HSEsol gives monoclinic Cs16CaHg7I8Br24 (Cm) a total magnetic moment of 0.00 μB per formula unit. PBEsol+SOC predicts that orthorhombic CsUTiTe5 (Pmma) (remark: other calculations of this phase find no net moment) has a total magnetic moment of 1.51 μB per formula unit. GGA-PBE predicts that orthorhombic ScFeGa (Amm2) has a total magnetic moment of 1.43 μB per formula unit. r²SCAN predicts that CsCl-type ThBi (remark: the magnetic order is undecided) has a total magnetic moment of 0.8 μB per formula unit. r2SCAN+rVV10 predicts that triclinic CsPuH2Cl8 (P-1) has a total magnetic moment of 0.00 μB per formula unit. r²SCAN gives cubic PtGa (Pm-3m) a total magnetic moment of 0.00 μB per formula unit. r2SCAN+U predicts that cubic Fr2RbCoF6 (Fm-3m) (remark: the magnetic order is undecided) has a total magnetic moment of 4.0 μB per formula unit. GGA-PBE gives IrCoAl2 (P4/mmm) a total magnetic moment of 0.24 μB per formula unit. GGA-PBE predicts that CrVO4 (Cmmm) has a total magnetic moment of 3.0 μB per formula unit. AM05 predicts that hexagonal V2SeTe (P-6m2) (remark: not the ground state) has a total magnetic moment of 3.94 μB per formula unit. r²SCAN gives LaSb5O12 (R-3m) a total magnetic moment of 0.00 μB per formula unit. r²SCAN predicts that Sc6GaP2 (Immm) has a total magnetic moment of 0.00 μB per formula unit.